DFT results

Task: estimate the DFT-PBEsol result for trigonal AlGaNSb [P3m1].
Answer: unit cell volume 74.40 Å³ and number of formula units Z 1

Task: estimate the PET-OMat-S (machine-learned potential) result for tetragonal Al10Cu2MoW3 [P4/mmm].
Answer: unit cell volume 236.3 Å³, number of formula units Z 1 and volume per atom 14.77 Å³

Q: What does DFT (r2SCAN) give for orthorhombic B4GeO7 [Pmn21]?
A: The unit cell volume is 198.5 Å³ and the number of atoms in the cell is 24.

Q: What does DFT (r2SCAN) give for hexagonal Hf4InN3 [P63/mmc]?
A: The unit cell volume (16 atoms) is 225.8 Å³.

Task: estimate the DFT (r2SCAN) result for orthorhombic Ca3In2Ir2 [Pbcm].
Answer: unit cell volume (Z = 4) 681.8 Å³ and volume per atom 24.35 Å³

Q: What does DFT (r2SCAN) give for ScHfIr8 [Amm2]?
A: The unit cell volume (Z = 2) is 300.4 Å³.

Q: What does DFT (r2SCAN) give for triclinic BaGa2GeTe5 [P-1]?
A: The unit cell volume (Z = 8) is 2587 Å³ and the volume per atom is 35.93 Å³.

Task: estimate the HISS result for orthorhombic GaOSc3 [Pmmm].
Answer: unit cell volume (Z = 1) 83.85 Å³ and volume per atom 16.77 Å³

Q: What does PBE+D3(BJ) give for trigonal MoS3SeTa [P3m1]?
A: The unit cell volume (6 atoms) is 112.0 Å³.

Task: estimate the DFT (r2SCAN) result for orthorhombic CaMgSn [Pnma].
Answer: unit cell volume 323.2 Å³ and number of atoms in the cell 12

Q: What does r2SCAN+rVV10 give for monoclinic Bi2ClSe4Y [C2/m]?
A: The unit cell volume is 435.7 Å³, the number of formula units Z is 2 and the volume per atom is 27.23 Å³.

Task: estimate the DFT-PBEsol result for orthorhombic ordered Hf0.25Zr0.25Ti0.5O2 [C222].
Answer: unit cell volume 304.5 Å³ and number of atoms in the cell 24

Task: estimate the DFT (r2SCAN) result for monoclinic Hf3PdSi3 [C2/m].
Answer: unit cell volume (28 atoms) 466.3 Å³

Task: estimate the r2SCAN+rVV10 result for Y3GaS [P21/m].
Answer: unit cell volume (10 atoms) 254.8 Å³

Q: What does MS-PBEl give for hexagonal RhRuTa [P63/mmc]?
A: The unit cell volume is 89.90 Å³ and the number of formula units Z is 2.

Task: estimate the r2SCAN+rVV10 result for hexagonal Hg5Y3 [P-62m].
Answer: unit cell volume 196.1 Å³, number of atoms in the cell 8 and volume per atom 24.51 Å³